Rb2NaTiF6 (Immm) / GW (G0W0@r2SCAN) / calculated minimum vertical gap between the valence and conduction bands 4.67 eV / calculated E_gap with SO coupling 4.65 eV / VBM splitting between the two spin channels 6.02 eV / energy separation between the spin-up and spin-down conduction band minima 0.55 eV / quasiparticle residue at the top of the valence band 0.78 / quasiparticle weight at the conduction band minimum 0.79